DFT results

Compound & Symmetry & Method & Result \\
\hline
NiAs-type NiSb & - & DFT-PBEsol & unit cell volume (Z = 2) 68.42 Å³ \\
MgSc2S4 & Fd-3m & DFT-PBEsol & unit cell volume 1186 Å³; number of atoms in the cell 56 \\
BaSr2Ti3O9 & P3m1 & DFT-PBE & unit cell volume (15 atoms) 190.4 Å³ \\
In4Cu4BiSb3 & P-43m & DFT-PBEsol & unit cell volume (Z = 1) 264.5 Å³ \\
Pb4SSe2Te & R3m & DFT-PBEsol & unit cell volume (hexagonal axes, 24 atoms) 692.5 Å³; volume per atom 28.85 Å³ \\
LaYSe4 & C2/m & DFT-PBEsol & unit cell volume 659.3 Å³; number of formula units Z 4 \\
Ba2Mg6Si2Ge & Cm & DFT-r2SCAN & unit cell volume 1144 Å³; number of atoms in the cell 44 \\
Ti3Nb2 & I4/mmm & PET-MAD-S 1.6 (machine-learned potential) & unit cell volume 175.0 Å³; number of formula units Z 2 \\
ZnP2O6 & C2/c & DFT-PBE & unit cell volume 431.4 Å³; number of formula units Z 4 \\
Ba3FeTa2O9 & P-3m1 & DFT-r2SCAN & unit cell volume (Z = 1) 205.5 Å³ \\
La6Cu3Ni & Amm2 & DFT-r2SCAN & unit cell volume 535.1 Å³; number of atoms in the cell 20 \\
Ba3Be2[B4O9(OH)](BO3) & Cm & DFT-r2SCAN & unit cell volume (Z = 2) 588.0 Å³ \\
B2 PdCu & Pm-3m & MS1 & unit cell volume (2 atoms) 25.98 Å³ \\
Pm4Bi2O9 & C2/m & DFT-r2SCAN & unit cell volume 458.4 Å³; number of atoms in the cell 30 \\
CmSb3O9 & Cmcm & DFT-r2SCAN & unit cell volume (52 atoms) 676.0 Å³; volume per atom 13.00 Å³ \\
PtTa2O6 & P42/mnm & PET-OMat-S (machine-learned potential) & unit cell volume (18 atoms) 225.2 Å³; volume per atom 12.51 Å³ \\
RuNi2Si6 & P-3m1 & PET-OMat-S (machine-learned potential) & unit cell volume 125.8 Å³; number of formula units Z 1 \\
La2PdAs & Cmcm & DFT-r2SCAN & unit cell volume (Z = 4) 449.1 Å³; volume per atom 28.07 Å³ \\
Sr3Mg3In2Ga & P-62m & DFT-r2SCAN & unit cell volume (Z = 1) 267.1 Å³; volume per atom 29.67 Å³ \\
ordered Ba0.8Ca0.2Se & I4/mmm & PET-OMat-S+D3(BJ) (machine-learned potential) & unit cell volume 683.8 Å³; number of atoms in the cell 20; volume per atom 34.19 Å³ \\
ZrSe3 & Cmcm & r2SCAN+rVV10 & unit cell volume (Z = 4) 391.4 Å³ \\
Mn3Os & P1 & DFT-r2SCAN & unit cell volume 289.4 Å³; number of atoms in the cell 20; volume per atom 14.47 Å³ \\
Dy3Co3As4 & I-43d & DFT-PBE & unit cell volume (40 atoms) 735.6 Å³; volume per atom 18.39 Å³ \\
Fe13InGa2 & Amm2 & PET-OMat-S (machine-learned potential) & unit cell volume (32 atoms) 398.5 Å³ \\
BaYSb & I4/mmm & MACE-MPA-0 (machine-learned potential) & unit cell volume (Z = 4) 432.6 Å³; volume per atom 36.05 Å³ \\
W2Mo2Co & P1 & DFT-PBEsol & unit cell volume (5 atoms) 73.31 Å³ \\
Cs6PdBi2 & R-3m & r2SCAN+rVV10 & unit cell volume (hexagonal axes) 1249 Å³; number of formula units Z 3 \\
HfTi2VO8 & Cmmm & PET-OMat-S (machine-learned potential) & unit cell volume (24 atoms) 266.4 Å³ \\
CoIrF6 & P-3 & PET-OMat-S (machine-learned potential) & unit cell volume (24 atoms) 312.6 Å³ \\
KSr2NSe & P4/mmm & DFT-PBEsol & unit cell volume (5 atoms) 132.2 Å³ \\
HfReSi & P-62m & DFT-PBEsol & unit cell volume (9 atoms) 139.1 Å³ \\
YSc2Pt & Immm & DFT-r2SCAN & unit cell volume 184.9 Å³; number of formula units Z 2 \\